{"formula": "PtSTe/In2Se3-oct van der Waals heterostructure", "xc": "r2SCAN+rVV10 with HSE06 band edges", "remark": "unreliable, as it has next to no gap", "band offset CBM(PtSTe) − CBM(In₂Se₃-oct) [eV]": 1.326}
{"formula": "CrGe", "sg": "P213", "case": "(100) surface, ending in Cr over Ge", "xc": "r²SCAN", "direction-averaged surface stress (tensile positive) [N/m]": 0.3}
{"formula": "Li₃NdSb₂", "sg": "P3̄m1, trigonal", "xc": "r²SCAN", "bulk modulus B0 [GPa]": 45}
{"formula": "MnZr₄(PO₄)₆", "sg": "R3̄, rhombohedral", "case": "T/K = 300", "xc": "r2SCAN+U", "frequency below which phonons contribute 50% of κL [cm-1]": 51, "frequency below which phonons contribute 90% of κL [cm-1]": 210}
{"formula": "MnIr6In5", "sg": "Cmmm", "xc": "r²SCAN", "density of states at the Fermi energy including spin-orbit interaction [per eV per atom]": 0.18}
{"formula": "LuScCS", "sg": "R3m, rhombohedral", "xc": "PET-OMat-S (machine-learned potential)", "heat of formation [eV atom⁻¹]": -1.36}
{"formula": "In₂WO₆", "sg": "P2₁2₁2₁, orthorhombic", "xc": "r²SCAN", "density ρ [g/cc]": 7.65, "E_compound − E_competing phases [meV/atom]": 8, "cohesive energy [eV atom⁻¹]": 5.36}
{"formula": "Hf₂TaVSi₄", "sg": "Pmm2, orthorhombic", "xc": "MACE-MPA-0 (machine-learned potential)", "remark": "without LO-TO splitting", "highest Γ-point phonon frequency [cm-1]": 378}
{"formula": "BaSnSb₂", "sg": "Pnma, orthorhombic", "xc": "r2SCAN+rVV10", "bulk modulus B0 [GPa]": 27}
{"formula": "La₂RhTe", "sg": "R3̄m, rhombohedral", "xc": "HSE", "heat of formation [eV atom⁻¹]": -1.32}
{"formula": "TlCdMnCl₅", "sg": "C2/c, monoclinic", "xc": "r2SCAN+U+rVV10", "heat of formation [eV atom⁻¹]": -1.37}
{"formula": "non-crystalline 38.4SnO₂·18.5Ga₂O₃·18.5In₂O₃·24.7ZnO", "xc": "r2SCAN+rVV10", "remark": "a learned potential made the glass", "density ρ [g/cc]": 6.22}
{"formula": "Tl₂Ag₂PdO₆", "sg": "C2/m, monoclinic", "xc": "r²SCAN", "Bader partial charge averaged over Tl sites [e]": 1.55, "Bader partial charge averaged over Ag sites [e]": 0.61, "Bader partial charge averaged over Pd sites [e]": 1.50, "Bader partial charge averaged over O sites [e]": -0.97}
{"formula": "BaSrPt₂Ge₆", "sg": "Amm2, orthorhombic", "case": "uniaxial strain ∥ [001]: -0.5%", "xc": "PET-MAD-S 1.6 (machine-learned potential)", "remark": "without LO-TO splitting", "highest Γ-point phonon frequency [cm-1]": 217}
{"formula": "VNi₆Al", "sg": "P4/mmm, tetragonal", "xc": "r²SCAN", "ε1 at 633 nm": -13, "imaginary part of the dielectric function at 633 nm": 37}
{"formula": "HfMo₇", "sg": "Im3̄m, cubic", "xc": "r²SCAN", "Im ε_inter at ħω = 3 eV": 22, "Im ε_inter at ħω = 5 eV": 14}
{"formula": "amorphous As6Te50Se44", "xc": "r2SCAN+rVV10", "remark": "a learned potential made the glass", "density ρ [g/cc]": 5.163, "Young's modulus [GPa]": 16.5, "mean coordination number (MCN)": 2.20, "average bond length [Å]": 2.614, "formation energy per atom [eV atom⁻¹]": 0.0901}
{"formula": "SrRuO3", "sg": "P-6m2", "xc": "r²SCAN", "max. atomic moment [Bohr magnetons]": 0.63, "saturation magnetization [T]": 0.00, "energy of the lowest non-ferromagnetic order relative to the ferromagnetic state [meV per magnetic atom]": -30.6, "lab value": "SrRuO3 (orthorhombic, Pnma): saturation magnetisation 0.25 T (0 K); SrRuO3 (perovskite, Pnma): ordered moment 1.4 μB (for Ru, neutron diffraction)"}
{"formula": "AlLaCu", "sg": "P4/nmm, tetragonal", "xc": "HSE", "density of electronic states g(E) within roughly 0.2 eV on either side of the Fermi level [states/eV per atom]": 0.505, "G_VRH [GPa]": 22.29, "E_VRH [GPa]": 55.83, "elastic tensor component C11 [GPa]": 108.0, "elastic tensor component C12 [GPa]": 14.24, "elastic tensor component C13 [GPa]": 26.23}
{"formula": "chalcopyrite zinc silicon arsenide", "sg": "I4̄2d, tetragonal", "case": "substitutional Nd impurity at the Zn site (NdZn), growth conditions giving the lowest defect formation energy", "xc": "r2SCAN with HSE06 band edges", "midgap formation energy [eV]": 2.96}
{"formula": "HfNbO₄", "sg": "I4₁md, tetragonal", "xc": "r²SCAN", "bulk modulus B0 [GPa]": 231}
{"formula": "Zr5AlSn3", "sg": "P63/mcm", "xc": "r²SCAN", "temperature coefficient of resistivity at 300 K [% per K]": 0.36, "electrical resistivity at 77 K [μΩ·cm]": 12, "8 nm wire resistivity at 300 K along the best of three axes [μΩ·cm]": 41, "current-weighted electron mean free path at 300 K [nm]": 3.4, "transport relaxation time τtr (Drude model, 300 K) [fs]": 9.2, "electronic contribution to the thermal conductivity at 300 K (Wiedemann–Franz law) [W/(m K)]": 11}
{"formula": "CuAlHfS₄", "sg": "Imma, orthorhombic", "case": "electrons", "xc": "r2SCAN + spin-orbit coupling", "remark": "The undoped crystal's own electrons and holes change the coefficient by 10 μV/K or more up to 10¹⁸ per cm³ at 600 K and up to 10¹⁹ at 900 K, and the second set's often at heavier doping and lower temperature too. Those values hang on the gap, and on giving electrons and holes the same relaxation time. r2SCAN usually makes a gap too narrow. HSE06 gives these bands a gap of 1.08 eV", "peak τ-scaled power factor σS²/τ at 300 K under the constraint abs(S) ≥ 100 μV K⁻¹ [×10¹⁰ W/(m K² s)]": 2.2, "peak τ-scaled power factor σS²/τ at 600 K under the constraint abs(S) ≥ 100 μV K⁻¹ [×10¹⁰ W/(m K² s)]": 7.0, "peak τ-scaled power factor σS²/τ at 900 K under the constraint abs(S) ≥ 100 μV K⁻¹ [×10¹⁰ W/(m K² s)]": 19}
{"formula": "CdMgS2", "sg": "Pmn21", "case": "-2.4% uniaxial strain along [001]", "xc": "r²SCAN", "E_strained − E_unstrained [meV/atom]": 1.189, "applied uniaxial stress (σ > 0 for tension) [GPa]": -0.631}